Computed values

compound  symmetry  method  remark  result
Si2CO6  Cmcm, #63  r²SCAN+rVV10  -  total magnetic moment per formula unit 0.00 μB
Li2TcO3  C2/c, #15  r2SCAN  -  total spin moment per formula unit 0.00 μB
Mg2Pd2Ag  P4/mbm  r2SCAN  -  magnetic moment per formula unit 0.00 μB
ZrCo2Ge  Immm, #71  HISS  another spin order may be lower  magnetic moment 2.24 μB per formula unit
stannite Cu2ZnGeSe4  I-42m  HSE06  -  magnetic moment 0.00 μB per formula unit
CaGeO3  Cmcm, #63  r²SCAN+rVV10  -  total magnetic moment 0.00 μB/formula unit
BiSc2O2  I4/mmm  r²SCAN+rVV10  -  total magnetic moment per formula unit 0.00 μB
Hf4NbCrN6  Amm2  LDA  doubtful: the run may have ended in a false, metastable or unconverged electronic or spin state  magnetic moment per formula unit 0.00 μB
Fe4CoNi3  P4/mmm  r2SCAN  -  total magnetic moment per formula unit 15.50 μB
LiHgPb2  Pmma, #51  r2SCAN  -  magnetic moment 0.00 μB per formula unit
MgNiPtO4  Imma, #74  r²SCAN+U  -  magnetic moment per formula unit 0.00 μB
CdI  P63/mmc, #194  HSE06+D3  -  total magnetic moment per formula unit 0.00 μB
CoNi  P4/nmm, #129  optB86b-vdW  -  magnetic moment 2.18 μB/formula unit
AgRuS3  P21  r²SCAN+rVV10  -  net moment 0.00 μB/formula unit
YInN2  Pmn21, #31  r2SCAN  -  net moment per formula unit 0.00 μB
Sn3SiO5  Cc, #9  r2SCAN  -  net magnetic moment 0.00 μB/formula unit
CuPdSi2O6  Pmna, #53  r²SCAN+U+rVV10  -  total magnetic moment 0.00 μB per formula unit
Hg2CrGe2  Imm2, #44  PBEsol  another spin order may be lower  net magnetic moment 3.79 μB per formula unit
Cs4MnCo3F12  C2/m, #12  r2SCAN  another spin order may be lower  net magnetisation 4.0 μB per formula unit
rock-salt LiCl  Fm-3m  r2SCAN  -  net moment 0.00 μB/formula unit
HfZrMoSe6  R3, #146  HSE06+D3(BJ)  another spin order may be lower  net magnetic moment 2.03 μB/formula unit
RhNiCu5  Cm, #8  HSE06  another spin order may be lower  total spin moment 0.62 μB per formula unit
Ba3Mo2As4  Cmcm, #63  r2SCAN  -  total magnetic moment 0.00 μB per formula unit
cryolite-type Na3CrF6  -  r²SCAN+U  -  total magnetic moment 3.0 μB/formula unit